Calculated properties

According to r2SCAN, Zn2Ta2O7 in #15 has a Zn 3d electron count per atom (filled states) of 9.9, a Zn 3d-band center vs. VBM (occupied states) of -3.93 eV, a Ta 5d electron count per atom (filled states) of 2.4, a Ta 5d-band center vs. VBM (occupied states) of -3.50 eV, an O 2p electron count per atom (filled states) of 5.0 and an O 2p-band center vs. VBM (occupied states) of -2.43 eV.
According to r²SCAN+rVV10, GaCl2 in Pnna (remark: without LO-TO splitting) has a highest-frequency Γ mode without LO–TO splitting of 381 cm⁻¹.
According to r²SCAN+rVV10, ordered BaHf0.5Zr0.5S3 in #225 has a Vzz at the Ba nucleus of 0.00 ×10²¹ V/m², a Vzz at the Hf nucleus of 0.00 ×10²¹ V/m², a Vzz at the Zr nucleus of 0.00 ×10²¹ V/m², a Vzz at the S nucleus of 0.80 ×10²¹ V/m², an asymmetry parameter η of the S EFG tensor of 0.00 and a S quadrupolar coupling constant CQ (absolute value) of 1.34 MHz.
At the r2SCAN level, In2HfO5 in #62 shows a F_vib(50 K) of 60 meV per atom, a F_vib(100 K) of 58 meV per atom, a F_vib(200 K) of 46 meV per atom, a F_vib(298 K) of 27 meV per atom, a F_vib(600 K) of -69 meV per atom and a F_vib(1000 K) of -253 meV per atom.